{"formula": "Sr2YPdO6", "sg": "Fm-3m, No. 225", "xc": "r²SCAN", "Im ε_inter at ħω = 3 eV": 1.2, "Im ε_inter at ħω = 5 eV": 2.2}
{"formula": "Ir2HfGa", "sg": "P4/mmm, No. 123", "xc": "r²SCAN", "Im ε_inter at ħω = 3 eV": 22, "Im ε_inter at ħω = 5 eV": 14}
{"formula": "DyRh3C", "sg": "Pm-3m, No. 221", "xc": "r²SCAN", "Im ε_inter at ħω = 3 eV": 17, "Im ε_inter at ħω = 5 eV": 12}
{"formula": "Y3Ag", "sg": "Immm", "xc": "r²SCAN", "Im ε_inter at ħω = 3 eV": 8.3, "Im ε_inter at ħω = 5 eV": 4.3}
{"formula": "La2Ni2In3", "sg": "C2/m, No. 12", "xc": "r²SCAN", "Im ε_inter at ħω = 3 eV": 12, "Im ε_inter at ħω = 5 eV": 7.3}
{"formula": "NiPtCuIn", "sg": "F-43m", "xc": "r²SCAN", "Im ε_inter at ħω = 0.5 eV": 18, "Im ε_inter at ħω = 0.75 eV": 14, "Im ε_inter at ħω = 1 eV": 16, "Im ε_inter at ħω = 1.25 eV": 13, "Im ε_inter at ħω = 1.5 eV": 13, "Im ε_inter at ħω = 2 eV": 14}
{"formula": "PdRh3Te8", "sg": "C2/m, No. 12", "xc": "r²SCAN+rVV10", "Im ε_inter at ħω = 3 eV": 12, "Im ε_inter at ħω = 5 eV": 4.3}
{"formula": "Ca4In3", "sg": "R-3m, No. 166", "xc": "r²SCAN", "Im ε_inter at ħω = 0.5 eV": 62, "Im ε_inter at ħω = 0.75 eV": 36, "Im ε_inter at ħω = 1 eV": 36, "Im ε_inter at ħω = 1.25 eV": 33, "Im ε_inter at ħω = 1.5 eV": 23, "Im ε_inter at ħω = 2 eV": 15}
{"formula": "Mg2InBi2", "sg": "P2_1/m, No. 11", "xc": "r²SCAN+rVV10", "Im ε_inter at ħω = 3 eV": 19, "Im ε_inter at ħω = 5 eV": 5.7}
{"formula": "ZrV2B6", "sg": "P6/mmm", "xc": "r²SCAN", "Im ε_inter at ħω = 3 eV": 13, "Im ε_inter at ħω = 5 eV": 10}
{"formula": "LaAl3Si2", "sg": "P6/mmm, No. 191", "xc": "r²SCAN", "Im ε_inter at ħω = 0.5 eV": 92, "Im ε_inter at ħω = 0.75 eV": 58, "Im ε_inter at ħω = 1 eV": 35, "Im ε_inter at ħω = 1.25 eV": 39, "Im ε_inter at ħω = 1.5 eV": 34, "Im ε_inter at ħω = 2 eV": 27}